Task: estimate the HSE06 result for LiCuS (R-3m, No. 166).
Answer: volume of the conventional unit cell (hexagonal axes) 263.7 Å³, number of atoms in the cell 18 and volume per atom 14.65 Å³

Task: estimate the r²SCAN result for Mn₂CrNbO₆ (R3, No. 146).
Answer: volume of the conventional unit cell (hexagonal axes, Z = 3) 331.8 Å³

Task: estimate the bond-order (force field) result for CdZn₃Te₄ (Amm2, No. 38).
Answer: volume of the conventional unit cell 463.6 Å³ and number of atoms in the cell 16

Q: What does r²SCAN+SOC give for Zn3HgS3Te (Pmm2)?
A: The volume of the conventional unit cell is 184.1 Å³ and the number of atoms in the cell is 8.

Task: estimate the LDA result for wurtzite gallium phosphide.
Answer: volume of the conventional unit cell 80.24 Å³, number of atoms in the cell 4 and volume per atom 20.06 Å³

Q: What does r²SCAN give for CuAl (P2₁2₁2₁, No. 19)?
A: The volume of the conventional unit cell is 213.1 Å³ and the number of atoms in the cell is 16.

Task: estimate the PBEsol result for SrTi₃O₆ (P4/mmm, No. 123).
Answer: volume of the conventional unit cell (Z = 1) 113.6 Å³

Q: What does PBE give for lanthanum tantalate (LaTaO₄) (C2/c, No. 15)?
A: The volume of the conventional unit cell is 337.8 Å³ and the number of formula units Z is 4.